CsKPdH₂ (cesium potassium palladium hydride) (I4mm)
functional: r2SCAN shifted to the HSE06 gap
computed onset above band gap: 0.28 eV
onset of direct absorption at 10 per μm: 2.13 eV
efficiency of an ideal solar cell 0.5 μm thick by direct absorption: 18.4 %

RbVO₈P₂ (P2₁/c)
functional: r²SCAN
electron density of states mass: 19 m_e
effective density of conduction states at 300 K: 2e+21 per cm³
distance to the next conduction band: 0.00 eV
hole mass: 8.0 m_e
hole density of states mass: 7.0 m_e
effective density of valence states at 300 K: 4.6e+20 per cm³

SrCoSn₃ intermetallic (I4mm)
functional: r²SCAN
absorption of a small sphere in water (400 to 700 nm): 15 μm²/μm³
absorption of a small sphere in water (700 to 1350 nm): 4.5 μm²/μm³

strontium boroarsenate (P3₁21)
functional: r²SCAN
mean Bader charge (Sr): 1.71 e
mean Bader charge (B): 2.44 e
mean Bader charge (As): 2.83 e
mean Bader charge (O): -1.40 e

Cu₂Mg₇O₉ (copper magnesium oxide) (P-1)
functional: r²SCAN
elastic constant (C44): 103 GPa
elastic constant (C55): 118 GPa
elastic constant (C66): 104 GPa
elastic constant (C14): 21.5 GPa
elastic constant (C15): -19.5 GPa
elastic constant (C16): 27.8 GPa

RbTl₂Sn₂I₇ (rubidium thallium tin iodide) (Imm2)
functional: r2SCAN+rVV10
field gradient Vzz (Sn): -5.91 ×10²¹ V/m²
field gradient's asymmetry (Sn): 0.69

Cu6Zn3Sn3Se4S8 (Cm), (010) surface, ending in Zn3Sn3Se4S2 over Cu6S6, from the bulk band edges
functional: r²SCAN
surface ionization energy: 5.35 eV

ordered W₀.₂₅Mo₀.₇₅B (Amm2)
functional: r²SCAN
remark: metallic, and in good metals electrons carry most of the heat
bulk over shear modulus: 1.60
longitudinal sound speed: 7.68 km/s
transverse sound speed: 4.48 km/s
mean sound speed: 4.97 km/s
Debye temperature: 680 K
minimum lattice thermal conductivity: 2.0 W/(m K)

Cs₂Cr₄O₁₃ (cesium chromium oxide) (P2₁/c)
functional: r2SCAN shifted to the HSE06 gap
refractive index at 589 nm (along b): 1.99
refractive index at 589 nm (at 11° from a): 2.02
refractive index at 589 nm (at 23° from c): 2.04

Nb6CoAs2 (P-62m)
functional: r²SCAN
mean Bader basin volume (Nb): 15.6 Å³
mean Bader basin volume (Co): 15.2 Å³
mean Bader basin volume (As): 19.9 Å³

PuTiO₅ (plutonium titanium oxide) (C2/m)
functional: r²SCAN
electron mass (along b): 8.6 m_e
electron mass (at 11° from the normal to the ab plane): 27 m_e

Ti₂VIr intermetallic (P4/mmm)
functional: r²SCAN
mean Bader charge (Ti): 1.17 e
mean Bader charge (V): -0.48 e
mean Bader charge (Ir): -1.86 e

GaCdPS (R3m), F substitutional on S (F_S), in the growth regime where the defect forms most readily
functional: r2SCAN with HSE06 band edges
remark: further charges may be stable
formation energy with Fermi level in mid gap: 0.54 eV

Nb₂VTe₄ (niobium vanadium telluride) (C2/m)
functional: r²SCAN
states at the Fermi level: 0.43 per eV per atom

CoNi5 (Amm2)
functional: r²SCAN
magnetisation: 1.00 T
spin polarisation at Fermi level: -78 %

Ta₂Mo intermetallic (Cmcm)
functional: HSE
formation energy: -0.17 eV/atom

Sn4S5Se2Te (P3m1), -2.25% uniaxial strain along [11-20], other dimensions held
functional: LDA
density of states within about 0.4 eV of the Fermi level: 0.162 states/eV per atom

Li (100) (Im-3m)/ScSi (001) (Cmcm) junction
functional: r2SCAN+rVV10
work of separation: 1.51 J/m²
shortest distance across: 2.43 Å
contact potential: -0.712 eV

Sr3PBr3 (Pm-3m)
functional: SG4
lowest optical phonon at the zone centre (negative if imaginary): 27.21 cm⁻¹
mean electronic relative permittivity: 4.867
long-wavelength refractive index (mean over directions): 2.206
birefringence (extraordinary less ordinary index): 0.000

CoInTiS3 (P21/m), at 300 K
functional: r2SCAN+rVV10
cubic forces at classical thermal displacements percent of harmonic: 21
four phonon percent of heat carrying phonons scattering: 22
tunnelling percent of conductivity: 10

delafossite CoPtO₂, [1-100], [0001] shear strain component = +2.25%
functional: optB86b-vdW
density of states within about 0.2 eV of the Fermi level: 0.206 states/eV per atom
mean Fermi velocity: 5.600 10⁵ m/s

amorphous Ga–Se–S (12 at.% Ga, 53 at.% Se and 35 at.% S)
functional: r2SCAN+rVV10
remark: a learned potential made the glass; its conductivities tend to be high
Cahill-Pohl minimum thermal conductivity at 300 K: 0.30 W/(m K)
Cahill-Pohl minimum thermal conductivity at high temperature: 0.31 W/(m K)
longitudinal speed of sound: 2.43 km/s
transverse speed of sound: 1.30 km/s

Sc₂GeS (R-3m)
functional: GGA-PBEsol
elastic Debye temperature: 390.1 K

Ba2Ca3Cu4HgO10 (P4/mmm)
functional: r2SCAN+U
bulk modulus: 102 GPa